Calculated properties

Ag8Au2Zn [C2/m] was studied in r2SCAN, where its average imaginary part of the interband relative permittivity (800–2500 nm) equals 21.
Sc4RhZnGa2 [R-3m] was studied in r2SCAN, where its average imaginary part of the interband relative permittivity (800–2500 nm) equals 28.
Ta5Ge3B [P63/mcm] was studied in r2SCAN, where its average imaginary part of the interband relative permittivity (800–2500 nm) equals 44.
Ni12Pd2Si7 [P-6] was studied in r2SCAN, where its average imaginary part of the interband relative permittivity (800–2500 nm) equals 26.
Within r2SCAN, BaAlF6 [R-3m] is found to have an average imaginary part of the interband relative permittivity (800–2500 nm) of 2.6.
Within r2SCAN, Ca3Ga2Si4 [C2/m] is found to have an average imaginary part of the interband relative permittivity (800–2500 nm) of 22.
Within r2SCAN, Pd5Sn2 [Cccm] is found to have an average imaginary part of the interband relative permittivity (800–2500 nm) of 50.
MgGa [Cmcm] was studied in r2SCAN, where its average imaginary part of the interband relative permittivity (800–2500 nm) equals 9.1.
PrNiGe2 [Cmcm] was studied in r2SCAN, where its average imaginary part of the interband relative permittivity (800–2500 nm) equals 23.
Y2Al2GeSi [Amm2] was studied in r2SCAN, where its average imaginary part of the interband relative permittivity (800–2500 nm) equals 24.
Within r2SCAN, ErIrSn [P-62m] is found to have an average imaginary part of the interband relative permittivity (800–2500 nm) of 23.
Within r2SCAN, IrZnGa2 [Cmcm] is found to have an average imaginary part of the interband relative permittivity (800–2500 nm) of 21.